First-principles data

formula	space group	case	theory	remark	surface energy [J/m²]
Tl2TiO3	Pnma	(001) surface	r2SCAN+rVV10	perhaps lowered by a distortion	0.45
(0001)-oriented 1T-nickel ditelluride surface	P-3m1	non-spin-polarized	r2SCAN+rVV10	-	0.32
(001)-oriented tetragonal ThSn2N surface	P4/nmm	a different cut	r2SCAN+rVV10	-	1.00
Bi12TiO20	I23	(211) surface	r2SCAN	-	0.58
(01-12)-oriented rhombohedral CdInAsTe surface	R3m	-	r2SCAN+rVV10	-	0.64
(010)-oriented orthorhombic phosphorus(V) bromide surface	Pbcm	thickness t = 8.8 Å	HISS+SOC	doubtful: it includes the strain energy of another functional's geometry	0.06
(130)-oriented monoclinic Hg3Cd8TcTe8Se4 surface	Cm	-	r2SCAN+rVV10	-	0.34
(110)-oriented anti-Ruddlesden-Popper Sr4P2O surface	-	outermost layer half a layer of Sr, subsurface Sr2P2O	r2SCAN+rVV10	-	0.73
(01-15)-oriented rhombohedral Y2Ir3Si surface	R-3m	-	r2SCAN	-	1.76
Cs2Sr(CO3)2	R-3m	(0001) surface	r2SCAN	-	0.10
(103)-oriented tetragonal NaCu2Si2 surface	I4/mmm	-	r2SCAN	-	0.81
(10-11)-oriented hexagonal AuMo2N3 surface	P-6m2	-	r2SCAN	-	2.05